As measured, As2Te2Se (amorphous) has an optical gap of 1.2 eV (absorption gap extrapolated to 0 K). When As₂Te₂Se [R3̄m] is calculated with G0W0 with spin-orbit coupling, the computed bandgap energy is 0.53 eV. When AlSi₃Te₆ [P312] is calculated with r2SCAN+D4, the computed bandgap energy is 0.00 eV. When KRhF₆ [R3̄] is calculated with HSE06, the computed bandgap energy is 2.06 eV. When UCuBi₂ [P4/nmm] is calculated with HSE06 (remark: not the ground state), the computed bandgap energy is 0.00 eV. We ran optPBE-vdW on InAl₅P₆ [C222] (lattice fixed to that of InAl₅As₆) and found that its computed bandgap energy is 1.61 eV. We ran N12 on Cs₃BrI₂ [P3̄m1] and found that its computed bandgap energy is 3.93 eV. When klockmannite CuSe (at the r2SCAN geometry) is calculated with HSE06 with spin-orbit coupling, the computed bandgap energy is 0.00 eV. We ran HSE06 on K₃Sc₃SnS₈ [R3̄m] and found that its computed bandgap energy is 1.51 eV.